Computed values

Formula	Symmetry	Case	Method	Remark	Highest zone-center phonon [cm-1]
IrNaS2	Fd-3m, No. 227	-	r²SCAN+rVV10	without LO-TO splitting	373
AlNiRuNb	P4mm, No. 99	-	MACE-MPA-0 (machine-learned potential)	without LO-TO splitting	284
wurtzite CdSe	P63mc	-	DFT (PBEsol)	without LO-TO splitting	184
orthorhombic lithium indium diselenide	-	-	r2SCAN meta-GGA	without LO-TO splitting	345
Ga2AlSbAs2	I-4m2	-	DFT (PBE)	without LO-TO splitting	345
SrGaSnH	P3m1	-0.8% biaxial strain in the (0001) plane	DFT (PBEsol)	without LO-TO splitting	1190
purple plague (AuAl2)	Fm-3m	-	DFT (PBE)	without LO-TO splitting	251
Ti3Pt	Pm-3n	-	DFT (PBEsol)	without LO-TO splitting	315